Calculated properties

## tetragonal ZrSiO4 (space group I41/amd), interstitial boron atom
r2SCAN results
remark: with the framework broken
interstitial boron binding energy: -5.82 eV